First-principles data

monoclinic Ti3MoB4 [Pm], (101) surface plane by r2SCAN -> specific surface energy 3.3 J m-2
hexagonal Cs2Nb3Se6 [P63/mcm], (0001) surface plane by r2SCAN -> specific surface energy 0.2 J m-2
Nb6InSb [Pm-3], (110) surface by PBEsol -> specific surface energy 2.2 J m-2
NbPtMoS7 [C2/m], (100) surface by r2SCAN+D4 -> specific surface energy 0.1 J m-2
orthorhombic ordered Cd0.2Zn0.8S0.6Te0.4 [Imm2], (010) surface plane, 4.1 Å thin film by r2SCAN -> specific surface energy 0.3 J m-2
hexagonal SrNi2Al9 [P6/mmm], (10-10) surface plane, NM calculation by r2SCAN -> specific surface energy 1.1 J m-2
La2IrGa10 [I4/mmm], (101) surface, ending in Ga over Ga, Ga, Ga and La by r2SCAN -> specific surface energy 1.0 J m-2
orthorhombic vanadium monoxide [Pmmn], (201) surface plane by r2SCAN -> specific surface energy 1.9 J m-2
PuOs2Si2 [I4/mmm], (100) surface, 6.1 Å film by LDA (remark: doubtful: it includes the strain energy of another functional's geometry) -> specific surface energy 2.6 J m-2
rhombohedral CsSbTe2 [R-3m], (01-12) surface plane by r2SCAN+rVV10 -> specific surface energy 0.3 J m-2
triclinic ordered CuBTe0.25Se1.75 [P1], (10-1) surface plane by r2SCAN (remark: perhaps lowered by a distortion) -> specific surface energy 0.4 J m-2
orthorhombic UFeSi [Pnma], (101) surface plane, U termination above USi by r2SCAN -> specific surface energy 1.4 J m-2
triclinic C2H6B2F2 [P-1], (010) surface plane by r2SCAN+D4 -> specific surface energy 0.1 J m-2
monoclinic Au3InSbBi [P21/m], (010) surface plane, 8.2 Å thin film by AM05 (remark: doubtful: it includes the strain energy of another functional's geometry) -> specific surface energy 0.5 J m-2
MgHfGa2 [P4/mmm], (111) surface by PBEsol -> specific surface energy 1.2 J m-2
CuSi2P3 [Cc], (13-3) surface by r2SCAN -> specific surface energy 1.0 J m-2